DFT results

Calculations on R-3m B13C2(01-12) on R3c BiFeO3(11-20) with r2SCAN+rVV10 (remark: this method failed a lab check: work of separation) yield an ideal work of separation (W$_{sep}$) of 3.65 J m-2.